First-principles data

Calculations on PbZn8Sn3O16 in P2 with derived from HSE06 and from an estimate of the branch point (r2SCAN) yield a shifted branch point energy EBP above the conduction band edge of 0.52 eV.